DFT results

compound & functional & remark & result \\
\hline
tetragonal SrTiN2(001) on cubic SrO(100) & r2SCAN+rVV10 & - & ideal work of separation (W_sep) 0.665 J/m^2; shortest interatomic distance across the interface 2.63 Å; interface dipole potential step ΔV 0.582 eV \\
tetragonal LiOH(001) on tetragonal SnO(001) & r2SCAN+rVV10 & - & ideal work of separation (W_sep) 0.177 J/m^2; shortest interatomic distance across the interface 2.71 Å; interface dipole potential step ΔV -0.205 eV \\
CuPd(110) deposited on PbF2(111) & r2SCAN+rVV10 & this method failed a lab check: a work of adhesion's change between two substrates & separation work 0.81 J/m^2; work of adhesion Wad (at most 2γ_metal) 0.81 J/m^2; wetting angle 126 degrees \\
TiSi2(001) (Fddd) on rhombohedral CaGa2As2(10-14) & r2SCAN+rVV10 & this method failed a lab check: work of separation & ideal work of separation (W_sep) 1.37 J/m^2 \\
cubic Pt(100) on cubic TbAs(100) & r2SCAN+rVV10 & - & ideal work of separation (W_sep) 3.12 J/m^2; shortest interatomic distance across the interface 2.42 Å; ΔΦ (Pt relative to TbAs) 1.87 eV \\
hexagonal V2AlC(0001) on orthorhombic Si2CN4(100) & r2SCAN+rVV10 & this method failed a lab check: work of separation & ideal work of separation (W_sep) 3.04 J/m^2 \\
orthorhombic PdGe(011) on orthorhombic Cu2GeTe3(010) & r2SCAN+rVV10 & - & ideal work of separation (W_sep) 1.03 J/m^2; shortest interatomic distance across the interface 2.35 Å; ΔΦ (PdGe relative to Cu2GeTe3) 0.04 eV \\
Ce(001) deposited on YF3(001) & r2SCAN+rVV10 & this method failed a lab check: a work of adhesion's change between two substrates & separation work 1.05 J/m^2; work of adhesion Wad (at most 2γ_metal) 1.05 J/m^2; wetting angle 106 degrees \\
cubic VN(100) on monoclinic Ni5Ge3(100) & r2SCAN+rVV10 & - & ideal work of separation (W_sep) 2.33 J/m^2; shortest interatomic distance across the interface 1.85 Å; ΔΦ (VN relative to Ni5Ge3) -1.14 eV \\
tetragonal BaWO4(001) on tetragonal BaMoO4(001) & r2SCAN+rVV10 & - & ideal work of separation (W_sep) 1.14 J/m^2; shortest interatomic distance across the interface 2.73 Å; interface dipole potential step ΔV 0.00148 eV \\
cubic AlSb(111)B on cubic InAs(111)A, coincidence cell 4 & r2SCAN+rVV10 & - & ideal work of adhesion 2.07 J/m^2; shortest interatomic distance across the interface 2.51 Å; interfacial dipole shift 0.47 eV \\
tetragonal InGaP2(100) [zincblende (110)] on tetragonal TaBO4(100) & r2SCAN+rVV10 & - & ideal work of separation (W_sep) 1.17 J/m^2; shortest interatomic distance across the interface 2.15 Å; interface dipole potential step ΔV -0.43 eV \\
hexagonal CrSi2(10-10) on tetragonal ZnSnSb2(110) & r2SCAN+rVV10 & - & ideal work of separation (W_sep) 1.94 J/m^2; shortest interatomic distance across the interface 2.53 Å; interface dipole potential step ΔV -0.74 eV \\
R-3m Bi(0001) on Cmcm YGe(001) & r2SCAN+rVV10 & - & ideal work of separation (W_sep) 0.858 J/m^2; shortest interatomic distance across the interface 2.99 Å; ΔΦ (Bi relative to YGe) 0.909 eV \\
orthorhombic Si2CN4(100) on SiC(110) (F-43m) & r2SCAN+rVV10 & - & ideal work of separation (W_sep) 2.34 J/m^2; shortest interatomic distance across the interface 1.73 Å; interface dipole potential step ΔV 0.371 eV \\
hexagonal Be(0001) on hexagonal WC(10-10) & r2SCAN+rVV10 & - & ideal work of separation (W_sep) 4.33 J/m^2; shortest interatomic distance across the interface 1.71 Å; ΔΦ (Be relative to WC) -0.0962 eV \\
cubic CoSi(110) on cubic TiPtSn(110) & r2SCAN+rVV10 & this method failed a lab check: work of separation & ideal work of separation (W_sep) 3.54 J/m^2 \\
tetragonal BaSrTi2O6(100) [perovskite (110)] on orthorhombic CsS(011) & r2SCAN+rVV10 & - & ideal work of separation (W_sep) 0.306 J/m^2; shortest interatomic distance across the interface 2.97 Å; interface dipole potential step ΔV 0.956 eV \\
cubic Au(110) on cubic Na2Te(110), coincidence cell 4 & r2SCAN+rVV10 & this method failed a lab check: work of separation & ideal work of separation (W_sep) 1.08 J/m^2 \\
monoclinic TaAs2(100) on trigonal SnSe2(0001) & r2SCAN+rVV10 & this method failed a lab check: work of separation & ideal work of separation (W_sep) 0.94 J/m^2 \\
Ibam Ti6Ge5(110) on P4/mmm CoPt(101) & r2SCAN+rVV10 & - & ideal work of separation (W_sep) 4.13 J/m^2; shortest interatomic distance across the interface 2.43 Å; ΔΦ (Ti6Ge5 relative to CoPt) -0.490 eV \\
Fm-3m KF(100) on I41/amd TaBO4(110) & r2SCAN+rVV10 & - & ideal work of separation (W_sep) 0.509 J/m^2; shortest interatomic distance across the interface 1.97 Å; interface dipole potential step ΔV -2.52 eV \\
cubic BeS(110) on orthorhombic Ag2BaSnS4(001) & r2SCAN+rVV10 & - & ideal work of separation (W_sep) 0.284 J/m^2; shortest interatomic distance across the interface 2.25 Å; interface dipole potential step ΔV 0.454 eV \\
tetragonal MoO2(100) on orthorhombic LiB3O5(100) & r2SCAN+rVV10 & this method failed a lab check: work of separation & ideal work of separation (W_sep) 1.04 J/m^2 \\
Pb(111) deposited on BaWO4(001) & r2SCAN+rVV10 & this method failed a lab check: a work of adhesion's change between two substrates & separation work 0.340 J/m^2; work of adhesion Wad (at most 2γ_metal) 0.338 J/m^2; wetting angle 106 degrees \\
P63/mmc Zr3Al3C5(0001) on Pnma GeSe(100) & r2SCAN+rVV10 & this method failed a lab check: work of separation & ideal work of separation (W_sep) 1.28 J/m^2 \\
cubic CdTe(110) on trigonal CdAs2O6(10-11) & r2SCAN+rVV10 & - & ideal work of separation (W_sep) 0.565 J/m^2; shortest interatomic distance across the interface 2.31 Å; interface dipole potential step ΔV -0.538 eV \\
Fd-3m La2Zr2O7(110) on Pn-3m Cu2O(110) & r2SCAN+rVV10 & - & ideal work of separation (W_sep) 1.19 J/m^2; shortest interatomic distance across the interface 1.77 Å; interface dipole potential step ΔV -1.29 eV \\
cubic Au(111) on monoclinic Zn3Mo2O9(001) & r2SCAN+rVV10 & this method failed a lab check: work of separation & ideal work of separation (W_sep) 0.666 J/m^2 \\
CuZn(110) deposited on W2C(101) & r2SCAN+rVV10 & - & separation work 3.17 J/m^2; work of adhesion Wad (at most 2γ_metal) 3.17 J/m^2; wetting angle 16.0 degrees; interlayer distance at the interface 1.86 Å \\
Fm-3m Rb2PbCl6(110) on F-43m CdSe(110) & r2SCAN+rVV10 & - & ideal work of separation (W_sep) 0.380 J/m^2; shortest interatomic distance across the interface 2.24 Å; interface dipole potential step ΔV 0.00220 eV \\
Pm-3m Ti3AlC(100) on I4/m Ta4N5(001) & r2SCAN+rVV10 & - & ideal work of separation (W_sep) 4.60 J/m^2; shortest interatomic distance across the interface 2.02 Å; ΔΦ (Ti3AlC relative to Ta4N5) 1.54 eV \\